Computed values

[PBEsol] monoclinic La4O4SeS (C2/m, No. 12): mean S–neighbor distance (6 nearest neighbors) = 3.049 Å, mean Se–neighbor distance (6 nearest neighbors) = 3.066 Å